{"formula": "strontianite (SrCO3)", "experimental value": "bulk modulus = 59 GPa (strontianite (aragonite type), single crystal, 298 K, adiabatic, from single-crystal stiffnesses, Brillouin spectroscopy)", "xc": "DFT-r2SCAN", "bulk modulus [GPa]": 65}
{"formula": "ZnFeGaO4", "sg": "Imma", "xc": "DFT-r2SCAN", "density [g/cm³]": 5.73, "energy above competing phases [meV/atom]": 26, "cohesive energy [eV/atom]": 4.70}
{"formula": "YInSn2", "sg": "I4/mmm", "xc": "DFT-r2SCAN", "plasma frequency [eV]": 5.58, "rms Fermi velocity [×10⁵ m/s]": 8.99, "resistivity times mean free path [×10⁻¹⁶ Ω m²]": 15.2, "lowest plasma frequency [eV]": 4.90, "highest plasma frequency [eV]": 5.89, "resistivity times mean free path along best axis [×10⁻¹⁶ Ω m²]": 14.4}
{"formula": "InSiTe", "sg": "R-3m", "xc": "r2SCAN+rVV10", "energy above hull [meV/atom]": 100, "cohesive energy [eV/atom]": 3.52, "density [g/cm³]": 5.02, "formation energy with spin-orbit coupling [eV/atom]": -0.190}
{"formula": "Na4Sn4(C2O4)3F6", "sg": "P-1", "xc": "DFT-r2SCAN", "formation energy [eV/atom]": -1.79}
{"formula": "WCo2Ni", "sg": "P4/mmm", "case": "ε_[001] = +1.2%, uniaxial", "xc": "BEEF-vdW", "remark": "doubtful: the average over energy may be far from the value at the Fermi level itself, and can even change the other way", "density of states within about 0.2 eV of the Fermi level [states/eV per atom]": 0.599}
{"formula": "antifluorite K2Se", "xc": "r2SCANh", "calculated band gap [eV]": 3.07}
{"formula": "langbeinite-type Cs2Ca2Be3F12", "xc": "DFT-r2SCAN", "bulk modulus [GPa]": 30}
{"formula": "GaVO4(112) surface", "sg": "Cmcm", "case": "outermost layer 2 O, subsurface O", "xc": "DFT-r2SCAN", "calculated gap at face [eV]": 3.17}
{"formula": "melt-quenched amorphous Al-Ti-La-O (cation ratio Al:Ti:La = 63:25:12)", "xc": "DFT-r2SCAN", "remark": "a learned potential made the glass", "static dielectric constant": 12.687}
{"formula": "Rb2Cu2TiS4", "sg": "P4_2/mcm", "xc": "DFT-HSE06", "net magnetic moment [μB/atom]": 0.00}
{"formula": "La2NbO5", "sg": "I4/m", "case": "neutral La antisite on the Nb site (La_{Nb}), 32-site supercell", "xc": "DFT-r2SCAN", "mean outward shift of the defect site's first shell of neighbours [Å]": 0.096, "largest shift of a host atom [Å]": 0.925}